With r2SCAN shifted to the HSE06 gap, we obtain for RaCa2(CO3)2F2 (space group Cmcm) a static refractive index n(0) of 1.61, a high-frequency dielectric constant of 2.60, a refractive index at a wavelength of 589 nm of 1.62, an optical anisotropy Δn in the long-wavelength limit of 0.118, a birefringence (λ = 589 nm) of 0.124 and an Abbe number (νd) of 74.

Calculations on YAc(AsO4)2 (space group I-4) with r2SCAN shifted to the HSE06 gap yield a static refractive index n(0) of 1.86, a high-frequency dielectric constant of 3.45, a refractive index at a wavelength of 589 nm of 1.88, an optical anisotropy Δn in the long-wavelength limit of 0.022, a birefringence (λ = 589 nm) of 0.024 and an Abbe number (νd) of 55.

With r2SCAN shifted to the HSE06 gap, we obtain for SrHAsO4·H2O (space group Pbca) a static refractive index n(0) of 1.64, a high-frequency dielectric constant of 2.69, a refractive index at a wavelength of 589 nm of 1.65, an optical anisotropy Δn in the long-wavelength limit of 0.013, a birefringence (λ = 589 nm) of 0.014 and an Abbe number (νd) of 62.

With r2SCAN shifted to the HSE06 gap + spin-orbit coupling, we obtain for K6U5O15(AsO4)2 (space group P21/c) a static refractive index n(0) of 1.82, a high-frequency dielectric constant of 3.31, a refractive index at a wavelength of 589 nm of 1.86, an optical anisotropy Δn in the long-wavelength limit of 0.072, a birefringence (λ = 589 nm) of 0.051 and an Abbe number (νd) of 25.

With r2SCAN+rVV10 shifted to the HSE06 gap, we obtain for Ca3BiN (space group P63/mmc) a static refractive index n(0) of 3.09, a high-frequency dielectric constant of 9.54, a refractive index at a wavelength of 589 nm of 3.55, an optical anisotropy Δn in the long-wavelength limit of 0.297, a birefringence (λ = 589 nm) of 0.324 and a threshold energy for direct absorption of 1 per micrometer of 1.08 eV.

Calculations on FrNaTe (space group P4/nmm) with r2SCAN+rVV10 shifted to the HSE06 gap yield a static refractive index n(0) of 2.11, a high-frequency dielectric constant of 4.45, a refractive index at a wavelength of 589 nm of 2.27, an optical anisotropy Δn in the long-wavelength limit of 0.009, a birefringence (λ = 589 nm) of 0.004 and a threshold energy for direct absorption of 1 per micrometer of 2.63 eV.

With r2SCAN+rVV10 shifted to the HSE06 gap, we obtain for C2H8NO5P (space group P21/c) a static refractive index n(0) of 1.55, a high-frequency dielectric constant of 2.41, a refractive index at a wavelength of 589 nm of 1.57, an optical anisotropy Δn in the long-wavelength limit of 0.098, a birefringence (λ = 589 nm) of 0.102 and an Abbe number (νd) of 68.

With r2SCAN+U shifted to the HSE06 gap, we obtain for Sr3Mn2ZrO9 (space group P-3m1) a static refractive index n(0) of 2.27, a high-frequency dielectric constant of 5.16, a refractive index at a wavelength of 589 nm of 2.38, an optical anisotropy Δn in the long-wavelength limit of 0.005, a birefringence (λ = 589 nm) of 0.005 and an Abbe number (νd) of 14.

With r2SCAN+rVV10 shifted to the HSE06 gap, we obtain for CeHCl5 (space group C2/c) a static refractive index n(0) of 1.90, a high-frequency dielectric constant of 3.62, a refractive index at a wavelength of 589 nm of 2.00, an optical anisotropy Δn in the long-wavelength limit of 0.230, a birefringence (λ = 589 nm) of 0.271 and an Abbe number (νd) of 10.

Calculations on YScSe3 (space group Imm2) with r2SCAN+rVV10 shifted to the HSE06 gap yield a static refractive index n(0) of 2.68, a high-frequency dielectric constant of 7.16, a refractive index at a wavelength of 589 nm of 3.03, an optical anisotropy Δn in the long-wavelength limit of 0.090, a birefringence (λ = 589 nm) of 0.147 and a threshold energy for direct absorption of 1 per micrometer of 2.37 eV.

With r2SCAN+U+rVV10 shifted to the HSE06 gap, we obtain for K2MnBr6 (space group P21/c) a static refractive index n(0) of 2.52, a high-frequency dielectric constant of 6.34, a refractive index at a wavelength of 589 nm of 1.22, an optical anisotropy Δn in the long-wavelength limit of 0.077, a birefringence (λ = 589 nm) of 0.176 and a threshold energy for direct absorption of 1 per micrometer of 1.12 eV.

Calculations on C8H20Cl4O6Tc (space group Fdd2) with r2SCAN+rVV10 shifted to the HSE06 gap yield a static refractive index n(0) of 1.70, a high-frequency dielectric constant of 2.88, a refractive index at a wavelength of 589 nm of 1.73, an optical anisotropy Δn in the long-wavelength limit of 0.069, a birefringence (λ = 589 nm) of 0.082 and an Abbe number (νd) of 24.

Calculations on RbPd(SO4)2 (space group C2/m) with r2SCAN shifted to the HSE06 gap yield a static refractive index n(0) of 1.85, a high-frequency dielectric constant of 3.44, a refractive index at a wavelength of 589 nm of 1.98, an optical anisotropy Δn in the long-wavelength limit of 0.169, a birefringence (λ = 589 nm) of 0.226 and a threshold energy for direct absorption of 1 per micrometer of 2.67 eV.

With r2SCAN shifted to the HSE06 gap, we obtain for K3PmDy2O6 (space group C2/m) a static refractive index n(0) of 1.82, a high-frequency dielectric constant of 3.30, a refractive index at a wavelength of 589 nm of 1.84, an optical anisotropy Δn in the long-wavelength limit of 0.079, a birefringence (λ = 589 nm) of 0.085 and an Abbe number (νd) of 40.

Calculations on Ca8AuSb5 (space group I-4) with r2SCAN+rVV10 shifted to the HSE06 gap yield a static refractive index n(0) of 3.38, a high-frequency dielectric constant of 11.4, a refractive index at a wavelength of 589 nm of 3.67, an optical anisotropy Δn in the long-wavelength limit of 0.111, a birefringence (λ = 589 nm) of 0.557 and a threshold energy for direct absorption of 1 per micrometer of 1.35 eV.

With r2SCAN+rVV10 shifted to the HSE06 gap, we obtain for C9H14BrN (space group P21) a static refractive index n(0) of 1.70, a high-frequency dielectric constant of 2.89, a refractive index at a wavelength of 589 nm of 1.73, an optical anisotropy Δn in the long-wavelength limit of 0.126, a birefringence (λ = 589 nm) of 0.141 and an Abbe number (νd) of 30.